Calculated properties

When the (110) surface of Pd2Ag2Al (space group I4/mmm) (4.1 Å film) is calculated with HSEsol, the electron work function is 4.60 eV.
When the cubic Ti₂B (331) surface (space group Fm3̄m) is calculated with DFT-r2SCAN, the electron work function is 3.16 eV.